formula & space group & method & conventional cell volume (12 atoms) [Å³] & volume per atom [Å³] \\
\hline
TaTe2 & P63mc & vdW-DF3-opt2 & 316.1 & 26.34 \\